DFT results

Al2 Ni1 (P3̄m1) by SevenNet-0 (machine-learned potential) => unit cell volume 41.42 Å³, number of formula units Z 1
Hf2SnGeO8 (C222) by PBEsol => unit-cell volume 314.0 Å³, number of formula units Z 2
MgNi3S4 (P-43m) by optB88-vdW => volume of the unit cell (8 atoms) 138.3 Å³
Cd2AsP3 (C2) by LDA => conventional cell volume (12 atoms) 263.3 Å³
cubic perovskite strontium tin oxide by LDA => volume of the unit cell 65.74 Å³, number of formula units Z 1
LuScSi2O7 (C2) by r2SCAN => volume of the unit cell (22 atoms) 263.4 Å³
Nb1 W1 (Cmmm) by r²SCAN-L => unit cell volume 67.68 Å³, number of atoms in the cell 4, volume per atom 16.92 Å³
SrCa2Te3 (Immm) by SevenNet-0 (machine-learned potential) => unit cell volume 414.4 Å³, number of atoms in the cell 12, volume per atom 34.53 Å³
C3 Ge3 Si2 (Pm) by GFN1-xTB (tight binding) => conventional cell volume (Z = 1) 118.3 Å³, volume per atom 14.78 Å³
Ag5 Cu2 Pt1 (P4/mmm) by r2SCAN => unit-cell volume (8 atoms) 124.6 Å³
FeSi-type OsSi (P213) by vdW-DF-cx => unit cell volume 107.8 Å³, number of formula units Z 4, volume per atom 13.47 Å³
In4AsN3 (P-43m) by LDA => volume of the conventional unit cell (8 atoms) 143.2 Å³
Ag2 Ba1 O2 (I4₁/amd) by HSEsol => volume of the conventional unit cell (20 atoms) 359.8 Å³
Fe1 Pd3 Pt12 (P4/mmm) by r2SCAN => unit-cell volume (16 atoms) 240.8 Å³
Bi1 La1 Te1 (P4/nmm) by vdW-DF-cx => volume of the conventional unit cell (Z = 2) 191.9 Å³, volume per atom 31.99 Å³
B4 Fe3 Os1 (Pm) by PET-OMat-S (machine-learned potential) => volume of the unit cell (8 atoms) 69.00 Å³
Ba1 Cu4 Sr2 (Immm) by r2SCAN => unit cell volume 373.4 Å³, number of formula units Z 2, volume per atom 26.67 Å³
Ca1 Cu2 In1 (Fm3̄m) by r2SCAN => volume of the conventional unit cell (Z = 4) 292.8 Å³
Hg2STe (R3m) by MACE-MPA-0 (machine-learned potential) => conventional cell volume (hexagonal axes) 386.8 Å³, number of atoms in the cell 12
B46 C13 (P1) by r2SCAN => unit cell volume 420.7 Å³, number of formula units Z 1
N3 Sc2 Ti1 (Immm) by r2SCAN => volume of the unit cell (12 atoms) 127.4 Å³
B4 Co8 Ni5 (Cmmm) by PBE => unit cell volume 324.0 Å³, number of atoms in the cell 34
Pd1 Rh2 Si3 (P2₁/c) by r2SCAN => volume of the unit cell (Z = 4) 338.4 Å³
LiPbLuF6 (P-6) by PBE0 => unit-cell volume (9 atoms) 116.5 Å³
Br4 F2 Hf1 Zr1 (P2/m) by r²SCAN+rVV10 => unit-cell volume 400.0 Å³, number of formula units Z 2
wurtzite indium mononitride (P6₃mc) by r²SCAN+rVV10 => unit cell volume 62.10 Å³, number of formula units Z 2
Al2 Nb1 Ta2 W3 (Pm) by HSE12s => volume of the conventional unit cell (Z = 1) 129.3 Å³, volume per atom 16.17 Å³
Au1 Ta1 (Cmcm) by r2SCAN => cell volume V (8 atoms) 139.2 Å³
Ca2PtGaN (P4/mmm) by LDA => unit cell volume (Z = 1) 90.09 Å³
Fr3 Lu2 S6 Y1 (C2/m) by PET-MAD-S 1.6 (machine-learned potential) => cell volume 701.3 Å³, number of formula units Z 2
Ag1 Ni1 Ru2 (I4/mmm) by PBEsol => unit cell volume 107.2 Å³, number of atoms in the cell 8, volume per atom 13.40 Å³
Cu2 In3 Pd1 Y3 (P6̄2m) by r²SCAN+D3(BJ) => conventional cell volume (9 atoms) 188.0 Å³